Calculated properties

Hf3Ti2Ge3 in P63/mcm by r²SCAN => ħω_p (intraband, unscreened) 2.57 eV, lowest principal unscreened plasma frequency 2.30 eV, first (lowest) plasmon energy 18.66 eV, solar absorptance at zero transmittance 48 %, visible light transmission (VLT) through a 10 nm film 18 %, width of the energy range where the principal components of Re ε differ in sign 0.00 eV
Y5Ge3 in P63/mcm by r²SCAN => electric field gradient Vzz at Ge 7.63 ×10²¹ V/m², electric field gradient asymmetry η at the germanium nucleus 0.08, Ge quadrupolar coupling constant CQ (absolute value) 36.2 MHz, Ge NQR frequency ν_NQR (highest line) 6.03 MHz
CsTmCoS3 in Cmcm by r2SCAN+rVV10 => number of electrons in occupied 5p states per Cs atom 6.0, normalized first moment of the occupied Cs 5p projected density of states about the VBM -8.10 eV, number of electrons in occupied 5d states per Tm atom 1.9, number of electrons in occupied 3d states per Co atom 7.4, normalized first moment of the occupied Co 3d projected density of states about the VBM -2.48 eV, number of electrons in occupied 3p states per S atom 4.9
In2GeTe4 in P21/m by r2SCAN+rVV10 => ρ_calc 5.91 g cm⁻³, formation energy with respect to competing phases 42 meV per atom, cohesive energy (E_coh) 3.05 eV per atom
CsNaOsO4 in I-4 by HSE => calculated bandgap 2.53 eV
ordered AgAlSe1.5S0.5 in C2, Ce substituting for Ag by r2SCAN with HSE06 band edges => number of unpaired electrons in the +2 charge state 1, number of unpaired electrons in the +1 charge state 2, number of unpaired electrons in the 0 charge state 1
Rh2UO6 in P42/mnm by HSE => calculated smallest direct gap 2.25 eV, ρ_calc 8.56 g cm⁻³, formation energy with respect to competing phases -27 meV per atom
LaNi2Si2 in I4/mmm by GGA-PBEsol => density of states within about 0.2 eV of the Fermi energy 0.797 states/eV per atom, VRH shear modulus G 63.69 GPa, aggregate Young's modulus Y (VRH) 164.5 GPa, elastic stiffness c11 229.0 GPa, elastic stiffness c12 79.00 GPa, elastic stiffness c13 97.90 GPa
Y6Mg2ON in Fm-3m by r²SCAN => nearest-neighbour bond length d(Y–N) 2.41 Å, nearest-neighbour bond length d(Y–O) 2.45 Å, nearest-neighbour bond length d(Y–Mg) 3.44 Å
CuAuSb4 in P21/c by r²SCAN => calculated energy gap including spin-orbit interaction 0.00 eV
ScVTe2O8 in P21/c by r2SCAN+rVV10 => single-crystal elastic constant C11 67.9 GPa, single-crystal elastic constant C12 24.9 GPa, single-crystal elastic constant C13 34.6 GPa, single-crystal elastic constant C22 108 GPa, single-crystal elastic constant C23 44.3 GPa, single-crystal elastic constant C33 103 GPa
K2LiUBr6 in Fm-3m by r2SCAN+U => U-projected spin moment magnitude from a calculation with spin-orbit coupling 2.66 μ_B, net spin moment with SOC 2.90 μB per formula unit
GdBi7In8S24 in Cm by HSEsol => site magnetic moment (max.) 6.98 μ_B, saturation magnetisation μ_0M_s 0.08 T
Ba2PdAl in R3m by r2SCAN+rVV10 => ρ_calc 4.44 g cm⁻³
Li4Pa3NpSe8 in R-3m by r²SCAN => nearest-neighbour bond length d(Li–Se) 2.82 Å, nearest-neighbour bond length d(Pa–Se) 2.91 Å, nearest-neighbour bond length d(Np–Se) 2.93 Å
RbCuSe4 in P212121 by r2SCAN+rVV10 => electron band mass 0.74 m_e
Bi7Nb3O18 in P1, Sn substituting for Bi, Wyckoff site 1a, x = 0.91, y = 0.71, z = 0.41 by r2SCAN with HSE06 band edges => trap level Et − Ev (-/+) 1.72 eV, trap depth Ec − Et (-/+) 1.53 eV
InRhIrO6 in P-31c by r²SCAN => incompressibility 178 GPa
MgSn in C2/m by r²SCAN => width of the energy range where the principal components of Re ε differ in sign 0.00 eV, mean interband ε″ (800–2500 nm) 29
Hf4RhAg in P4/mmm by LDA => calculated bandgap 0.00 eV
MgGa2Ge in P4/mmm by r²SCAN => L* value 93, color coordinate a* 0.00, CIELAB b* 3, colour coordinate C* (CIELAB) 3
ordered Ba0.9Sr0.1TiO3 in P4 by HSEsol => enthalpy of formation -3.35 eV per atom
BaZnGa2Si in I-4m2 by BEEF-vdW => atomic volume 22.4 Å³/atom
I-42d AgInSe2(103) on I-42d AgInS2(103), fit 3 by r2SCAN+rVV10 => work of separation per unit interface area 1.35 J/m^2, minimum distance across the interface 2.48 Å, interface dipole energy -0.46 eV